Computed values

Calculations on orthorhombic B1 O6 Sc3 [Cmc2_1, No. 36] with r²SCAN yield a MFP below which phonons contribute 50% of κ_lat at 300 K (r²SCAN, BTE) of 25.8 nm, an isotopically pure average lattice thermal conductivity at 300 K (r2SCAN, BTE) of 5.93 W/m·K and a 4ph scattering rate Γ_4ph normalised by the total rate for heat-carrying modes at 300 K (BTE with r2SCAN force constants) of 6.2 %.